At the r²SCAN level, MgPd5Te in P4/mmm shows a bulk modulus B of 135 GPa.